DFT results

| Crystal | Method | Remark | Cahill-Pohl lower limit to the thermal conductivity at 300 K [W/mK] | Cahill-Pohl lower limit to the thermal conductivity at high T [W/mK] | Longitudinal wave velocity [km/s] | S-wave velocity [km/s] |
|---|---|---|---|---|---|---|
| silicon-nitrogen-hydrogen glass (60 at.% Si, 13 at.% N and 27 at.% H, mass density 1.966 g cm⁻³) | r2SCAN+rVV10 | a learned potential made the glass | 1.1 | 1.2 | 6.46 | 3.88 |
| Zn0.46In0.35Ga0.19Ox glass | r2SCAN+rVV10 | a learned potential made the glass | 0.92 | 1.0 | 5.01 | 2.49 |
| As0.26Te0.5Se0.24 glass | r2SCAN+rVV10 | a learned potential made the glass; its conductivities tend to be high | 0.24 | 0.24 | 2.15 | 1.16 |
| Hf0.69Ta0.31O2.16 glass | r2SCAN+rVV10 | a learned potential made the glass | 0.90 | 0.99 | 4.71 | 2.41 |